Simulation summary

Q: What does r²SCAN+U give for BaFe$_{2}$Nb$_{4}$O$_{14}$ [P$\bar{1}$]?
A: The mean Bader charge (Ba) is 1.70 e, the mean Bader charge (Fe) is 2.01 e, the mean Bader charge (Nb) is 2.73 e and the mean Bader charge (O) is -1.19 e.

Q: What does GGA-PBEsol give for VW$_{2}$CN$_{2}$ [C2] (pressurized to 10 GPa)?
A: The density of states within about 0.2 eV of the Fermi level is 0.334 states/eV per atom.

Task: estimate the r²SCAN+U result for RbCr(C$_{2}$O$_{4}$)$_{2}$·2H$_{2}$O [C2/m].
Answer: calculated least direct gap 3.69 eV

Q: What does r²SCAN give for Y$_{5}$Sc$_{5}$Sn$_{6}$ [Amm2]?
A: The elastic constant (C11) is 135 GPa, the elastic constant (C12) is 24.1 GPa, the elastic constant (C13) is 26.0 GPa, the elastic constant (C22) is 156 GPa, the elastic constant (C23) is 50.2 GPa and the elastic constant (C33) is 158 GPa.

Q: What does r²SCAN give for CuAg$_{2}$Au [P4mm]?
A: The formation energy is 0.00 eV per atom.

Task: estimate the r²SCAN result for Ra$_{2}$NbF$_{8}$ [Cm].
Answer: volume 16.5 Å³ per atom

Task: estimate the r²SCAN result for Ti$_{2}$GeSi$_{3}$ [C222$_{1}$] (600 K) (remark: metallic, and in good metals electrons carry most of the heat; by r2SCAN, their part is 58 W/(m K) at 300 K; the lattice part leaves out scattering by electrons, so may be too high).
Answer: lattice thermal conductivity 5.4 W/(m K), isotopically pure lattice thermal conductivity 5.5 W/(m K), lattice thermal conductivity in 100 nm grains 3.7 W/(m K), lattice thermal diffusivity 2.0 mm²/s, isochoric heat capacity 2.78 MJ/(m³ K) and heat capacity weighted anharmonic linewidth percent of frequency 1.4

Task: estimate the r²SCAN+rVV10 shifted to the HSE06 gap result for Ba$_{3}$Al$_{2}$P$_{4}$ [C2/c].
Answer: refractive index at long wavelengths 2.80, electronic permittivity 7.86, refractive index at 589 nm 3.37, birefringence at long wavelengths 0.091, birefringence at 589 nm 0.254 and onset of direct absorption at 1 per μm 2.10 eV